Calculations on HfLaNO₂ in #51 with PBEsol yield a unit cell volume (10 atoms) of 138.1 Å³.